Calculated properties

[r2SCAN meta-GGA] cubic ScZrFeCo (No. 216): distance to the convex hull = 99 meV per atom, cohesive energy of the solid = 4.93 eV atom⁻¹, DOS(E_F) = 0.33 per eV per atom, band value of the electronic specific heat coefficient = 3.12 mJ/(mol K²), density ρ = 6.58 g/cm^3
[r2SCAN meta-GGA] monoclinic La3IrIn (No. 11): distance to the convex hull = 24 meV per atom, cohesive energy of the solid = 4.92 eV atom⁻¹, DOS(E_F) = 0.81 per eV per atom, band value of the electronic specific heat coefficient = 9.50 mJ/(mol K²), density ρ = 7.69 g/cm^3, formation enthalpy with spin-orbit coupling = -0.645 eV atom⁻¹
[r2SCAN meta-GGA] MnPd3Au2 (Cmmm): distance to the convex hull = 18 meV per atom, cohesive energy of the solid = 4.03 eV atom⁻¹, DOS(E_F) = 0.26 per eV per atom, band value of the electronic specific heat coefficient = 3.60 mJ/(mol K²), density ρ = 13.51 g/cm^3, formation enthalpy with spin-orbit coupling = -0.301 eV atom⁻¹
[r2SCAN meta-GGA] Au7Zn3Ga (C2/m): distance to the convex hull = 87 meV per atom, cohesive energy of the solid = 2.94 eV atom⁻¹, DOS(E_F) = 0.26 per eV per atom, band value of the electronic specific heat coefficient = 6.8 mJ/(mol K²), density ρ = 14.15 g/cm^3, formation enthalpy with spin-orbit coupling = -0.096 eV atom⁻¹
[r2SCAN, harmonic] hexagonal V2Mo4N7 (No. 186): ω_upper/ω_lower of the lowest phonon gap (r2SCAN, 1 if none) = 1.08, zero-point energy E_ZP from r2SCAN phonons = 82.0 meV per atom, S_vib(298 K, r2SCAN) = 177 J/(mol K)
[PBEsol+DMFT] hexagonal CoPdNi2 (No. 187), (11-20)-oriented surface, 3.8 Å thick film: Sommerfeld parameter γ = 141.92 mJ/(mol K²)
[r2SCAN meta-GGA] monoclinic K2Pd2US4 (No. 12): distance to the convex hull = 47 meV per atom, cohesive energy of the solid = 4.26 eV atom⁻¹, DOS(E_F) = 0.19 per eV per atom, band value of the electronic specific heat coefficient = 3.96 mJ/(mol K²), density ρ = 5.30 g/cm^3, formation enthalpy with spin-orbit coupling = -1.249 eV atom⁻¹
[r2SCAN meta-GGA] Mg4RhGe (C2/c): distance to the convex hull = 134 meV per atom, cohesive energy of the solid = 2.95 eV atom⁻¹, DOS(E_F) = 0.41 per eV per atom, band value of the electronic specific heat coefficient = 5.76 mJ/(mol K²), density ρ = 3.67 g/cm^3
[r2SCAN meta-GGA] monoclinic Sc6As2PSe3 (No. 12): distance to the convex hull = 8 meV per atom, cohesive energy of the solid = 5.20 eV atom⁻¹, DOS(E_F) = 0.39 per eV per atom, band value of the electronic specific heat coefficient = 11.2 mJ/(mol K²), density ρ = 4.71 g/cm^3
[r2SCAN+U] trigonal Na2UBr6 (No. 164): heat capacity at constant volume (50 K) = 124.2 J/(mol K), heat capacity at constant volume (100 K) = 183.6 J/(mol K), heat capacity at constant volume (200 K) = 212.4 J/(mol K), heat capacity at constant volume (298 K) = 218.7 J/(mol K), heat capacity at constant volume (600 K) = 223.2 J/(mol K), heat capacity at constant volume (1000 K) = 224.1 J/(mol K)
[PBEsol+DMFT] tetragonal Ti3NP (No. 140): Sommerfeld parameter γ = 7.240 mJ/(mol K²)
[r2SCAN+rVV10] amorphous S0.5Se0.36Ge0.14 (remark: a learned potential made the glass): vibrational entropy at 300 K = 4.35 k_B per atom, phonon zero-point energy = 36.0 meV per atom
[PBEsol+DMFT] hexagonal BaRh (No. 194): Sommerfeld parameter γ = 3.384 mJ/(mol K²)
[r2SCAN meta-GGA] cubic Zr4Pd2N (No. 227): heat capacity at constant volume (50 K) = 49.0 J/(mol K), heat capacity at constant volume (100 K) = 105.7 J/(mol K), heat capacity at constant volume (200 K) = 147.0 J/(mol K), heat capacity at constant volume (298 K) = 160.3 J/(mol K), heat capacity at constant volume (600 K) = 170.8 J/(mol K), heat capacity at constant volume (1000 K) = 172.9 J/(mol K)
[r2SCAN meta-GGA] cubic NbV2W (No. 225): distance to the convex hull = 80 meV per atom, cohesive energy of the solid = 5.94 eV atom⁻¹, DOS(E_F) = 1.26 per eV per atom, band value of the electronic specific heat coefficient = 11.92 mJ/(mol K²), density ρ = 10.48 g/cm^3, formation enthalpy with spin-orbit coupling = -0.002 eV atom⁻¹
[r2SCAN meta-GGA] PdSn3 with 4/8 substitution of Pd atoms by Pt and 12/24 substitution of Sn atoms by Pb: relative volume of formation = -4.37 %, energy of formation ΔE_f = -0.275 eV/atom, E_hull (compound itself excluded from the hull) = 0.065 eV/atom